r²SCAN run on HfO₄Ta (P4/nmm) finished: conventional cell volume = 125.5 Å³, number of atoms in the cell = 12, volume per atom = 10.46 Å³
GFN1-xTB (tight binding) run on alpha-Ti finished: unit cell volume = 36.59 Å³, number of atoms in the cell = 2
N12 run on AsGa₂Lu₂P₂Sb (P2) finished: volume of the unit cell = 178.3 Å³, number of formula units Z = 1, volume per atom = 22.28 Å³
r²SCAN run on Eu₄LiO₁₂Ti₃ (P1̄) finished: cell volume V = 232.4 Å³, number of atoms in the cell = 20
HSE run on Nb₄Ru (Fmmm) finished: unit cell volume (20 atoms) = 338.4 Å³
MACE-MPA-0 (machine-learned potential) run on Mg₃O₈Zn₅ (Pm) finished: conventional cell volume = 205.9 Å³, number of formula units Z = 1, volume per atom = 12.87 Å³
GGA-PBEsol run on BaEuAg2Cu2Ge4 (C222) finished: unit-cell volume (20 atoms) = 394.5 Å³
r²SCAN run on Ba₂K₃O₆Os (C2/m) finished: conventional cell volume (Z = 2) = 425.8 Å³, volume per atom = 17.74 Å³
rev-vdW-DF2 run on alpha-OSn (P4/nmm) finished: cell volume = 71.66 Å³, number of formula units Z = 2, volume per atom = 17.91 Å³
vdW-DF-cx run on C15 Cr₂Nb (Fd3̄m) finished: volume of the unit cell = 325.4 Å³, number of formula units Z = 8
GGA-PBE run on AsIn₈P₇ (R3) finished: cell volume (hexagonal axes) = 1170 Å³, number of atoms in the cell = 48
r²SCAN run on Fe₂Ni (I4/mmm) finished: conventional cell volume (6 atoms) = 69.42 Å³
r²SCAN run on AlW8 (I4/mmm) finished: unit cell volume (Z = 2) = 284.7 Å³, volume per atom = 15.82 Å³
r²SCAN+rVV10 run on Bi₃ScSn₂ (P4/nmm) finished: unit cell volume = 345.8 Å³, number of formula units Z = 2, volume per atom = 28.82 Å³
r²SCAN run on As₂O₆Pb (P3̄1m) finished: conventional cell volume = 114.8 Å³, number of formula units Z = 1
GGA-PBE run on AlF₆Tl₃ (R3̄m) finished: unit cell volume (hexagonal axes, Z = 6) = 1125 Å³
PET-OMAD-S (machine-learned potential) run on defect chalcopyrite In₂Te₄Zn finished: unit-cell volume (Z = 2) = 456.8 Å³
GGA-PBE run on In₃Mg₃Si₂ (Pm) finished: volume of the conventional unit cell = 184.3 Å³, number of atoms in the cell = 8, volume per atom = 23.04 Å³
r²SCAN run on N₄NbV₂Zr (Pmm2) finished: unit cell volume (8 atoms) = 79.25 Å³
r²SCAN run on GeHf₂Si₂V (Cmmm) finished: conventional cell volume = 194.6 Å³, number of atoms in the cell = 12, volume per atom = 16.22 Å³
r²SCAN run on FNaO₅V₂ (I2₁2₁2₁) finished: conventional cell volume = 496.1 Å³, number of atoms in the cell = 36
mBEEF run on Sc₂Se₂Te (Immm) finished: conventional cell volume (10 atoms) = 276.8 Å³
HSE run on PbSSnTe (Cm) finished: cell volume V (16 atoms) = 481.3 Å³, volume per atom = 30.08 Å³
DFT-LDA run on HfTiMo2 (Fm-3m) finished: volume of the conventional unit cell = 256.6 Å³, number of formula units Z = 4
PET-MAD-S 1.6 (machine-learned potential) run on Sc2AuTl (P4/mmm) finished: cell volume = 85.07 Å³, number of atoms in the cell = 4
GGA-PBE run on PrZn2 (Fd-3m) finished: unit cell volume = 502.3 Å³, number of formula units Z = 8
r²SCAN run on BeCdPo₂ (Pmn2₁) finished: unit-cell volume = 249.8 Å³, number of formula units Z = 2
r²SCAN+rVV10 run on KNaNbNdO₅ (P4/nmm) finished: conventional cell volume (18 atoms) = 267.7 Å³
PBE+D3(BJ) run on As₂BiGa₃ (I4̄m2) finished: cell volume = 310.7 Å³, number of atoms in the cell = 12
r²SCAN run on Au₂CdSe₄Si (I4̄2m) finished: volume of the conventional unit cell (Z = 2) = 405.1 Å³
vdW-DF3-opt1 run on Ag2CuSn2 (I4/mmm) finished: volume of the conventional unit cell = 194.4 Å³, number of formula units Z = 2
rev-vdW-DF2 run on HgMnF6 (C2/m) finished: volume of the unit cell (Z = 2) = 206.9 Å³